Computed values

r²SCAN gives the (10-12) face of Cu3PO4 (copper(I) phosphate) [P-3m1] (2 Cu (out of Cu2O2) termination above O, 2 O (out of Cu2O2) and Cu) a work function Φ of 5.0 eV.

r²SCAN gives the (001) face of Ti-Pd-Zn compound TiPd4Zn3 [P21] a work function Φ of 4.6 eV.